Formula & Space group & Functional & rms displacement of La along the a axis at 298 K [Å] & rms displacement u_rms of La along [010] at T = 298 K [Å] & rms thermal displacement of La atoms parallel to c at 298 K [Å] & rms displacement of O along the a axis at 298 K [Å] & rms displacement u_rms of O along [010] at T = 298 K [Å] & rms thermal displacement of O atoms parallel to c at 298 K [Å] \\
\hline
La2OSe2 & P21/c & r2SCAN meta-GGA & 0.084 & 0.086 & 0.084 & 0.093 & 0.095 & 0.094 \\